First-principles data

Cr2AmF12 [P-1] by r²SCAN+U+rVV10 => volume of the conventional unit cell (Z = 1) 194.1 Å³
Ga$_4$Ta$_2$Sc [I4/mmm] by HSE => cell volume V (14 atoms) 241.1 Å³
Zr$_2$Ge [I4/mcm] by DFT-LDA => unit cell volume (12 atoms) 226.7 Å³
AlGa$_3$In$_2$P$_6$ [Cm] by GFN1-xTB (tight binding) => conventional cell volume (24 atoms) 506.9 Å³, volume per atom 21.12 Å³